Computed values

When InAl₃(BO₃)₄ [R32] is calculated with DFT-r2SCAN, the In-projected mean phonon frequency is 143 1/cm, the Al-projected mean phonon frequency is 427 1/cm, the B-projected mean phonon frequency is 918 1/cm and the O-projected mean phonon frequency is 557 1/cm. We ran r²SCAN+rVV10 on BaEr2Se4 [Pnma] and found that its Ba-projected mean phonon frequency is 90 1/cm, its Er-projected mean phonon frequency is 102 1/cm and its Se-projected mean phonon frequency is 138 1/cm. We ran r²SCAN+rVV10 on Li₃(TeO₃)(OH) [P2₁/m] and found that its Li-projected mean phonon frequency is 432 1/cm, its H-projected mean phonon frequency is 1595 1/cm, its Te-projected mean phonon frequency is 179 1/cm and its O-projected mean phonon frequency is 404 1/cm.